According to DFT-r2SCAN, tetragonal NiPt (space group #129) has a volume of the conventional unit cell (Z = 2) of 52.20 Å³.
According to DFT-r2SCAN, orthorhombic La3YSi4 (space group #38) has a volume of the conventional unit cell (16 atoms) of 395.8 Å³ and a volume per atom of 24.74 Å³.
According to DFT-HSE06, monoclinic Cu2CdSnTe3S (space group #8) has a volume of the conventional unit cell (16 atoms) of 448.2 Å³.
At the r2SCAN+rVV10 level, monoclinic calcium metavanadate (space group #12) shows a volume of the conventional unit cell (18 atoms) of 216.7 Å³ and a volume per atom of 12.04 Å³.
At the DFT-r2SCAN level, monoclinic copper diphosphide (space group #14) shows a volume of the conventional unit cell of 191.6 Å³, a number of formula units Z of 4 and a volume per atom of 15.97 Å³.
According to DFT-r2SCAN, cubic magnesium telluride (space group #216) has a volume of the conventional unit cell (8 atoms) of 270.3 Å³ and a volume per atom of 33.78 Å³.
According to PET-OMat-S (machine-learned potential), TiTa2NbC4 (space group I-4m2) has a volume of the conventional unit cell (16 atoms) of 176.9 Å³.
At the r2SCAN+rVV10 level, monoclinic BiGaSe3 (space group #11) shows a volume of the conventional unit cell of 281.6 Å³, a number of formula units Z of 2 and a volume per atom of 28.16 Å³.
According to r2SCAN+rVV10, monoclinic Fe2Al3Ga (space group #5) has a volume of the conventional unit cell (12 atoms) of 149.7 Å³.
At the WC level, hexagonal Hf6ZnBi2 (space group #189) shows a volume of the conventional unit cell (9 atoms) of 193.2 Å³.
At the DFT-r2SCAN level, orthorhombic GdRu2GeC (space group #63) shows a volume of the conventional unit cell of 314.4 Å³, a number of formula units Z of 4 and a volume per atom of 15.72 Å³.
At the B3LYP level, tetragonal Zn2SiS4 (space group #82) shows a volume of the conventional unit cell of 298.9 Å³ and a number of formula units Z of 2.
At the r2SCAN+U+rVV10 level, rhombohedral RhMo(OH)6 (space group #146) shows a volume of the conventional unit cell (hexagonal axes) of 335.2 Å³ and a number of formula units Z of 3.
At the r2SCAN+rVV10 level, rhombohedral Na2BrCl (space group #166) shows a volume of the conventional unit cell (hexagonal axes) of 283.0 Å³ and a number of atoms in the cell of 12.
According to DFT-r2SCAN, rhombohedral Fe5Co2 (space group #166) has a volume of the conventional unit cell (hexagonal axes, Z = 3) of 241.5 Å³.
According to PET-OMat-S (machine-learned potential), Zn2SSe (space group Pmn21) has a volume of the conventional unit cell (16 atoms) of 350.0 Å³.